## Fr2CuF5 (P4/mmm, tetragonal)
PBEsol results
remark: doubtful
lowest ω_opt(Γ) (< 0 if imaginary): 41.78 1/cm

## YGe(010) [Cmcm] grown on Mg4Nb2O9(0001) [P-3c1]
r2SCAN+rVV10 results
closest atomic contact across the interface: 2.35 Å
interfacial dipole shift: 1.01 eV

## TiMnC (P-62m)
r2SCAN results
Ti 3d electron count per atom (filled states): 2.9
occupied Ti 3d band centre relative to E_F: -2.65 eV
Mn 3d electron count per atom (filled states): 5.9
occupied Mn 3d band centre relative to E_F: -1.85 eV
C 2p electron count per atom (filled states): 3.4
occupied C 2p band centre relative to E_F: -4.28 eV

## β-gallium sesquioxide, Na_i migration, +1 charge state
r2SCAN results
remark: this method missed its lab check
migration energy along the [0 1 0] direction: 0.38 eV

## PdAl2 (Fm-3m, cubic), +4.5% shear strain between [110] and [001]
HSE06 results
lowest ω_opt(Γ) (< 0 if imaginary): 227.7 1/cm

## Nb2MnRu3 (P4/mmm)
PBEsol results
remark: not the ground state
atomic volume: 14.8 Å^3/atom

## C14H12N2O8 (P-1, triclinic)
r2SCAN+rVV10 results
m_e*: 9.00 m_e

## HfZrSbP (P-6m2)
HISS results
theoretical energy band gap: 0.00 eV

## Sc5Ge3S (P6_3/mcm, hexagonal)
r2SCAN results
temperature coefficient of resistance (TCR) at 300 K: 0.37 % per K
77 K resistivity: 14 uOhm cm
8 nm wire resistivity at 300 K along the best of three axes: 120 uOhm cm
current-weighted carrier mean free path ℓ (300 K): 3.6 nm
Drude relaxation time at 300 K: 15 fs
carrier thermal conductivity at 300 K according to the Wiedemann–Franz law: 6.9 W/mK

## Tl4SnSe3 (I4/mcm)
r2SCAN+rVV10 results
G-modulus: 18.5 GPa
modulus of elasticity: 48.0 GPa
Poisson ratio (ν): 0.30
ρ: 8.77 g cm⁻³
bulk modulus of elasticity: 39.5 GPa
universal anisotropy: 0.26
lab value: Tl4SnSe3 (tetragonal, P4/ncc): density 8.43 g/cm³ (calculated from lattice parameters, X-ray)

## In2Se5 (I4/m, tetragonal)
r2SCAN+rVV10 results
minimum In–Se interatomic distance: 2.62 Å
NN Se–Se separation: 2.67 Å

## Sc3Co4Al8 (Fm-3m, cubic)
r2SCAN results
G-modulus: 90 GPa
modulus of elasticity: 217 GPa

## Mg3IrCu (Cmcm, orthorhombic)
r2SCAN results
V_zz at the Cu nucleus: 0.60 ×10²¹ V/m²
η of the EFG at Cu: 0.27
magnitude of C_Q(Cu): 3.18 MHz
highest zero-field quadrupole resonance frequency of the Cu nuclei: 1.61 MHz

## Pt3Bi2Se2 (I2_13, cubic)
r2SCAN results
G-modulus: 14 GPa
modulus of elasticity: 41 GPa

## Sc2TaFe (P4mm)
r2SCAN results
ω_p: 2.93 eV
square root of the mean-square Fermi velocity: 2.42 ×10⁵ m/s
ρλ: 15.3 ×10⁻¹⁶ Ω m²
minimum plasma energy ħω_p: 2.17 eV
maximum plasma frequency: 3.24 eV
resistivity × MFP along the best axis: 12.8 ×10⁻¹⁶ Ω m²

## Ba2Zr2O5 (P4/mmm, tetragonal), strontium substitutional on barium (8-fold site), 1 in 8
M06-SX results
remark: doubtful: the k-points may have missed a band edge, or a crossing of bands
theoretical HOMO-LUMO gap: 0.129 eV

## Ti3AuCN (P-3m1)
r2SCAN results
spectral reflectance R(λ) at 450 nm: 51 %
spectral reflectance R(λ) at 550 nm: 53 %
spectral reflectance R(λ) at 633 nm: 54 %
spectral reflectance R(λ) at 650 nm: 54 %

## BaPtAs (I4_1md, tetragonal)
r2SCAN+rVV10 results
ratio of absorption cross-section to particle volume for a small sphere suspended in water at wavelengths of 400 to 700 nm: 20 μm²/μm³
ratio of absorption cross-section to particle volume for a small sphere suspended in water at wavelengths of 700 to 1350 nm: 8.8 μm²/μm³

## Nb2AlC(0001) [P6_3/mmc] grown on Cu(110) [Fm-3m], lattice match 3
r2SCAN+rVV10 results
work of separation per unit area: 4.00 J/m^2
closest atomic contact across the interface: 2.45 Å
contact potential difference: 0.339 eV

## Mg5Se4S (Immm, orthorhombic)
r2SCAN results
maximum phonon wavenumber: 348 1/cm
ω_LO,max at Γ: 348 1/cm
average phonon frequency: 177 1/cm
first-moment Debye temperature: 340 K
max. phononic bandgap width: 0 1/cm
E_ZPE: 33.0 meV per atom

## Ca2Ir4GeSi3 (P-4m2)
r2SCAN results
average net Bader charge per Ca atom: 1.43 e
average net Bader charge per Ir atom: -1.64 e
average net Bader charge per Ge atom: 0.44 e
average net Bader charge per Si atom: 1.08 e

## CoB (I41/amd)
r2SCAN results
NN B–B separation: 1.80 Å
minimum Co–B interatomic distance: 2.05 Å

## Ba2Pd3AuBi4 (P-4m2)
r2SCAN+rVV10 results
ratio of absorption cross-section to particle volume for a small sphere suspended in water at wavelengths of 400 to 700 nm: 24 μm²/μm³
ratio of absorption cross-section to particle volume for a small sphere suspended in water at wavelengths of 700 to 1350 nm: 7.9 μm²/μm³

## PbTiO3/Ba0.5Sr0.5TiO3 on K0.5Na0.5TaO3(001)
a dielectric-dependent hybrid + spin-orbit coupling results
remark: this method failed a lab check: barrier for electrons
conduction band offset (Ba0.5Sr0.5TiO3 relative to PbTiO3): 0.0178 eV